* Cu2GeTe3 (Imm2): r²SCAN with spin–orbit coupling (remark: The undoped crystal's own electrons and holes change the coefficient by 10 μV/K or more up to 10²¹ per cm³ at 300 K, up to 10²¹ at 600 K and up to 10²¹ at 900 K, and the second set's often at heavier doping and lower temperature too. Those values, of which some even have their sign reversed, hang on the overlap, and on giving electrons and holes the same relaxation time. r2SCAN can close a real gap) conductivity-to-relaxation-time ratio (undoped, c direction, 300 K) 33 ×10¹⁸ per Ω m s, conductivity-to-relaxation-time ratio (undoped, c direction, 600 K) 34 ×10¹⁸ per Ω m s, conductivity-to-relaxation-time ratio (undoped, c direction, 900 K) 36 ×10¹⁸ per Ω m s